{"formula": "RbCuMgF4", "sg": "P4/mmm", "xc": "PBEsol", "volume of the unit cell (Z = 1) [Å³]": 112.6, "volume per atom [Å³]": 16.09}